First-principles data

Calculations on monoclinic Nb$_{3}$Na$_{2}$F$_{9}$ (space group C2/m, no. 12) with DFT (r2SCAN) yield a hole mass (along b) of 38 m_e.
With r2SCAN+rVV10, we obtain for AuSbSe (space group Pca21) a hole mass (along a) of 0.35 m_e, a hole mass (along c) of 0.47 m_e and a hole mass (along b) of 2.2 m_e.
Calculations on KOCN (space group Ima2) with DFT (r2SCAN) yield a hole mass (along c) of 2.0 m_e, a hole mass (along b) of 2.0 m_e and a hole mass (along a) of 26 m_e.
With DFT (r2SCAN), we obtain for tetragonal IrK$_{4}$O$_{5}$ (space group I4, no. 79) a hole mass (in the ab plane) of 38 m_e and a hole mass (along c) of 17 m_e.
Calculations on AgCoF3 (space group R-3c) with r2SCAN+U yield a hole mass (in the ab plane) of 5.7 m_e and a hole mass (along c) of 11 m_e.
Calculations on monoclinic SnCo$_{5}$Li$_{4}$O$_{12}$ (space group C2/m, no. 12) with r2SCAN+U yield a hole mass (along b) of 4.0 m_e and a hole mass (at 3° from a) of 12 m_e.
With DFT (r2SCAN), we obtain for monoclinic LiGeVO$_{5}$ (space group P2$_{1}$/m, no. 11) a hole mass (at 11° from c) of 1.4 m_e, a hole mass (along b) of 1.9 m_e and a hole mass (at 11° from the normal to the bc plane) of 13 m_e.
Calculations on C6H6O7 (space group P212121) with r2SCAN+rVV10 yield a hole mass (along a) of 10 m_e, a hole mass (along b) of 12 m_e and a hole mass (along c) of 40 m_e.
Calculations on rhombohedral C$_{9}$H$_{27}$Si$_{3}$Sn (space group R32, no. 155) with r2SCAN+rVV10 yield a hole mass (in the ab plane) of 4.4 m_e and a hole mass (along c) of 3.4 m_e.
With r2SCAN+U, we obtain for Li2MnFe(BO3)2 (space group Cc) a hole mass (at 10° from [10−1]) of 11 m_e and a hole mass (at 26° from [101]) of 46 m_e.
With DFT (r2SCAN), we obtain for Bi2CmO4Br (space group P4/mmm) a hole mass (in the ab plane) of 1.4 m_e.
Calculations on rhombohedral Mn$_{3}$SrBr$_{8}$ (space group R$\bar{3}$m, no. 166) with r2SCAN+U+rVV10 yield a hole mass (in the ab plane) of 2.6 m_e.
With r2SCAN+rVV10, we obtain for monoclinic CeRbS$_{2}$Cl (space group P2$_{1}$/m, no. 11) a hole mass (along a) of 1.4 m_e and a hole mass (along b) of 3.6 m_e.
Calculations on tetragonal ScLiO$_{2}$ (space group I4$_{1}$/amd, no. 141) with DFT (r2SCAN) yield a hole mass (in the ab plane) of 1.3 m_e and a hole mass (along c) of 3.6 m_e.
With DFT (r2SCAN), we obtain for monoclinic NbGaO$_{4}$ (space group P2/c, no. 13) a hole mass (at 29° from c) of 2.2 m_e, a hole mass (at 29° from the normal to the bc plane) of 2.4 m_e and a hole mass (along b) of 4.0 m_e.
Calculations on tetragonal TiZnBi$_{2}$O$_{6}$ (space group P4mm, no. 99) with DFT (r2SCAN) yield a hole mass (in the ab plane) of 0.65 m_e and a hole mass (along c) of 10 m_e.
Calculations on Li3Y2AcS6 (space group C2/m) with DFT (r2SCAN) yield a hole mass (at 2° from the normal to the ab plane) of 0.48 m_e, a hole mass (along b) of 2.3 m_e and a hole mass (at 2° from a) of 2.9 m_e.
Calculations on CuBr2 (space group C2/m) with r2SCAN+rVV10 yield a hole mass (at 29° from the normal to the ab plane) of 1.1 m_e, a hole mass (along b) of 1.5 m_e and a hole mass (at 29° from a) of 18 m_e.
Calculations on orthorhombic ZnLi$_{2}$N$_{2}$H$_{2}$ (space group Pbcn, no. 60) with DFT (r2SCAN) yield a hole mass (along c) of 0.51 m_e, a hole mass (along a) of 1.5 m_e and a hole mass (along b) of 1.8 m_e.
Calculations on tetragonal Ga$_{2}$SbSe$_{4}$ (space group P4/nnc, no. 126) with r2SCAN+rVV10 yield a hole mass (in the ab plane) of 1.5 m_e and a hole mass (along c) of 5.2 m_e.
With r2SCAN+U, we obtain for NaV2O4 (space group C2/c) a hole mass (along c) of 1.0 m_e, a hole mass (along b) of 4.2 m_e and a hole mass (normal to the bc plane) of 6.2 m_e.
Calculations on Te2O5 (space group P21) with DFT (r2SCAN) yield a hole mass (along b) of 2.2 m_e, a hole mass (at 36° from c) of 4.5 m_e and a hole mass (at 36° from the normal to the bc plane) of 8.7 m_e.
Calculations on orthorhombic CuAgS (space group Cmcm, no. 63) with DFT (r2SCAN) yield a hole mass (along a) of 0.24 m_e, a hole mass (along b) of 0.81 m_e and a hole mass (along c) of 2.5 m_e.
Calculations on triclinic Hg$_{2}$CuCaF$_{8}$ (space group P$\bar{1}$, no. 2) with DFT (r2SCAN) yield a hole mass (along a) of 4.4 m_e.
Calculations on KCm2NbO6 (space group C2/m) with DFT (r2SCAN) yield a hole mass (along b) of 1.7 m_e.
With r2SCAN+rVV10, we obtain for PuH2I3 (space group P-1) a hole mass (at 2° from a) of 13 m_e and a hole mass (at 15° from the normal to the ac plane) of 24 m_e.
With r2SCAN+rVV10, we obtain for monoclinic BiSbI$_{6}$ (space group C2, no. 5) a hole mass (at 10° from [101]) of 0.86 m_e, a hole mass (along b) of 2.2 m_e and a hole mass (at 11° from [10−1]) of 4.6 m_e.
With r2SCAN+rVV10, we obtain for orthorhombic CaKCl$_{3}$ (space group Cmcm, no. 63) a hole mass (along c) of 2.6 m_e, a hole mass (along b) of 3.1 m_e and a hole mass (along a) of 3.9 m_e.
Calculations on C16H14N2NiO5 (space group P-1) with r2SCAN+rVV10 yield a hole mass (at 4° from b) of 40 m_e.
With r2SCAN+rVV10, we obtain for orthorhombic Sr$_{2}$BaNa$_{3}$Sb$_{3}$ (space group Amm2, no. 38) a hole mass (along a) of 0.22 m_e, a hole mass (along b) of 1.2 m_e and a hole mass (along c) of 1.6 m_e.
Calculations on triclinic C$_{13}$H$_{10}$O$_{3}$ (space group P$\bar{1}$, no. 2) with r2SCAN+rVV10 yield a hole mass (at 4° from [01−1]) of 3.0 m_e and a hole mass (at 15° from [1−1−1]) of 47 m_e.
With r2SCAN+rVV10, we obtain for Ba6BiSb2As (space group P21/c) a hole mass (along b) of 2.7 m_e, a hole mass (at 5° from a) of 3.0 m_e and a hole mass (at 5° from the normal to the ab plane) of 5.5 m_e.